| Crystal | Symmetry | Functional | Electron band mass [m0] |
|---|---|---|---|
| MoK<sub>3</sub>O<sub>4</sub> | Pmn2<sub>1</sub>, no. 31 | r2SCAN+U | 0.77 |